{"compound": "InSbS2", "space_group": "R-3m", "system": "121Sb Mössbauer spectrum", "method": "r²SCAN+rVV10", "antimony isomer shift referenced to InSb [mm/s]": -5.78, "quadrupole coupling eQV_zz at the Sb site [mm/s]": -11.56, "V_zz at the Sb nucleus [×10²¹ V/m²]": 26.4, "asymmetry parameter η of the Sb EFG tensor": 0.00}
{"compound": "SrZn3Sb3", "space_group": "P63/m", "system": "121Sb Mössbauer spectrum", "method": "r²SCAN+rVV10", "antimony isomer shift referenced to InSb [mm/s]": 0.50, "quadrupole coupling eQV_zz at the Sb site [mm/s]": -3.76, "V_zz at the Sb nucleus [×10²¹ V/m²]": 8.57, "asymmetry parameter η of the Sb EFG tensor": 0.30}
{"compound": "Pd5 Sb2 Se2", "space_group": "C2/m", "system": "Sb-121 Mossbauer data", "method": "r2SCAN", "antimony isomer shift referenced to InSb [mm/s]": -0.51, "quadrupole coupling eQV_zz at the Sb site [mm/s]": 2.62, "V_zz at the Sb nucleus [×10²¹ V/m²]": -5.98, "asymmetry parameter η of the Sb EFG tensor": 0.88}
{"compound": "Hf2 S7 Sb2", "space_group": "Imm2", "system": "Sb-121 Mossbauer data", "method": "r²SCAN+rVV10", "antimony isomer shift referenced to InSb [mm/s]": -4.50, "quadrupole coupling eQV_zz at the Sb site [mm/s]": 9.67, "V_zz at the Sb nucleus [×10²¹ V/m²]": -22.1, "asymmetry parameter η of the Sb EFG tensor": 0.48}
{"compound": "K5AuSb2", "space_group": "R-3m", "system": "121Sb Mössbauer spectrum", "method": "r²SCAN+rVV10", "antimony isomer shift referenced to InSb [mm/s]": 1.08, "quadrupole coupling eQV_zz at the Sb site [mm/s]": -5.18, "V_zz at the Sb nucleus [×10²¹ V/m²]": 11.8, "asymmetry parameter η of the Sb EFG tensor": 0.00}
{"compound": "Sb2 Se5 Te1", "space_group": "Cmcm", "system": "Sb-121 Mossbauer data", "method": "r²SCAN+rVV10", "antimony isomer shift referenced to InSb [mm/s]": -6.04, "quadrupole coupling eQV_zz at the Sb site [mm/s]": 2.64, "V_zz at the Sb nucleus [×10²¹ V/m²]": -6.03, "asymmetry parameter η of the Sb EFG tensor": 0.01}